Calculations on VZr2NbO8 (Cmm2) with PET-OMat-S (machine-learned potential) yield a unit-cell volume of 297.2 Å³ and a number of formula units Z of 2.
With MACE-MPA-0 (machine-learned potential), we obtain for TiCd (P4/nmm, tetragonal) a cell volume V of 76.98 Å³ and a number of atoms in the cell of 4.
With HISS, we obtain for BaCu2Si (C2/m) a unit cell volume of 172.6 Å³ and a number of atoms in the cell of 8.
Calculations on Sr2GeS3 (C2/c, monoclinic) with SevenNet-l3i5 (machine-learned potential) yield a cell volume of 631.3 Å³ and a number of formula units Z of 4.